compound; symmetry; theory; energy above hull [meV/atom]; cohesive energy [eV/atom]; density [g/cm³]; formation energy with spin-orbit coupling [eV/atom]; observed
CsSe₃Sn; P1̄; r2SCAN+rVV10; 0.0; 3.29; 4.80; -0.818; density = 4.762 g/cm³ (triclinic, single crystal, X-ray density)